First-principles data

| Formula | Symmetry | Method | Hyperbolic window width [eV] | Mean ε2 over 800–2500 nm (interband only, no Drude term) |
|---|---|---|---|---|
| Ni5 Sb1 Te2 | I4/mmm | r2SCAN+rVV10 | 0.00 | 31 |
| Au3 Bi1 | Pmmn | r²SCAN | 0.00 | 46 |
| Pd8Bi2Sb | Immm | r²SCAN | 0.00 | 40 |
| Al3 Au4 In1 Y2 | P-4m2 | r²SCAN | 0.00 | 26 |
| La2Pd9Ga | Cmmm | r²SCAN | 0.00 | 36 |
| Mg5 Y6 Zn1 | Cmmm | r²SCAN | 0.00 | 20 |
| Al7 Au4 Y3 | C2/m | r²SCAN | 0.00 | 43 |
| Cu1 Ni2 Pt1 Sc4 | R-3m | r²SCAN | 0.00 | 26 |
| Mg2 Pd1 Zn3 | R-3m | r²SCAN | 0.00 | 36 |
| La2Pd2In | P4/mbm | r²SCAN | 0.00 | 37 |
| SrCa2MgAu4 | R-3m | r²SCAN | 0.00 | 40 |
| Mg3 Sc1 Zr3 | P63/m | r²SCAN | 0.00 | 41 |
| P1 Te3 Y4 | I4/mmm | r2SCAN+rVV10 | 0.09 | 13 |
| Ir4 La3 Mg7 | C2/m | r²SCAN | 0.00 | 44 |
| Ag3 Au2 Sr8 | Cmmm | r²SCAN | 0.00 | 29 |
| Ag2 Mg1 Zn1 | Imm2 | r²SCAN | 0.00 | 43 |
| Pt2 Sc1 Zn3 | P6/mmm | r²SCAN | 0.00 | 20 |
| Au2 Bi3 Sr2 | C2/m | r2SCAN+rVV10 | 0.00 | 36 |
| Co1 Ni1 Pt2 | Cmmm | r²SCAN | 0.00 | 42 |
| Ca1 Pt5 | P6/mmm | r²SCAN | 0.00 | 55 |
| MoSi2-type Ti2Pd | I4/mmm | r²SCAN | 0.00 | 38 |
| Ga1 Ir2 Li4 Si1 | P-4m2 | r²SCAN | 0.00 | 31 |
| In1 Mg3 Ni1 | C2/m | r²SCAN | 0.00 | 45 |
| Ca8 Pd2 Sn1 | C2/m | r²SCAN | 0.00 | 32 |
| Rh1 Sr3 | Cmcm | r2SCAN+rVV10 | 0.00 | 24 |
| Sr2NiAsN | P4/mmm | r²SCAN | 2.26 | 4.3 |
| Ca2 In1 Zn3 | Fmmm | r²SCAN | 0.00 | 28 |
| Au5 Si2 Sr1 | Immm | r²SCAN | 0.00 | 30 |
| Ca2Pd4AgAs3 | P-4m2 | r²SCAN | 0.00 | 26 |
| Co1 Ir1 Ni1 V1 | Pmmm | r²SCAN | 0.00 | 53 |
| Sn4SbTe2S | P2/m | r2SCAN+rVV10 | 0.00 | 32 |
| Pd1 Sc1 Sn2 | P4/mmm | r²SCAN | 0.00 | 29 |